First-principles data

CrSiTa (P-62m, hexagonal) was studied in r2SCAN meta-GGA, where its net magnetic moment equals 0.00 μB/formula unit.
Within r2SCAN+rVV10, InLa$_2$Te (P4/mmm, tetragonal) is found to have a net magnetic moment of 0.00 μB/formula unit.
Fe$_7$Pd (Im-3m, cubic) was studied in DFT-LDA, where its net magnetic moment equals 16.27 μB/formula unit.
Within HSE06 hybrid DFT, F$_7$LaPb$_2$ (Imm2, orthorhombic) is found to have a net magnetic moment of 0.00 μB/formula unit.
B$_2$Bi$_{24}$O$_{39}$ (P1, triclinic) was studied in r2SCANh, where its net magnetic moment equals 0.00 μB/formula unit.
NiCo2PtAl2 (P-4m2) was studied in DFT-LDA (remark: another spin order may be lower), where its net magnetic moment equals 3.36 μB/formula unit.
InN$_5$TiZr$_2$ (Pnma, orthorhombic) was studied in r2SCAN meta-GGA, where its net magnetic moment equals 0.00 μB/formula unit.
Within DFT (PBE), FGdSe (P4/nmm, tetragonal) is found to have a net magnetic moment of 0.00 μB/formula unit.
IrNiO$_6$Sr$_2$ (I4/m, tetragonal) was studied in optB86b-vdW (remark: other calculations of this phase find no net moment), where its net magnetic moment equals 4.79 μB/formula unit.
Na2Pd6Si (Fm-3m) was studied in r2SCAN meta-GGA, where its net magnetic moment equals 0.00 μB/formula unit.
Within r2SCAN meta-GGA, Ni$_3$Pt (Fm-3m, cubic) (remark: another spin order may be lower) is found to have a net magnetic moment of 2.47 μB/formula unit.
Within r2SCAN+D4, Bi$_2$PtS$_3$Se$_2$ (P-3m1, trigonal) is found to have a net magnetic moment of 0.00 μB/formula unit.